Calculated properties

| formula | space group | theory | result |
|---|---|---|---|
| monoclinic InMnO<sub>3</sub> | P2<sub>1</sub>/m, no. 11 | r2SCAN+U | average Bader charge of Mn 1.79 e; average Bader charge of In 1.98 e; average Bader charge of O -1.26 e |
| monoclinic AuCa<sub>2</sub>Na<sub>3</sub>O<sub>6</sub> | C2/m, no. 12 | r2SCAN | average Bader charge of Na 0.86 e; average Bader charge of Ca 1.54 e; average Bader charge of Au 1.55 e; average Bader charge of O -1.21 e |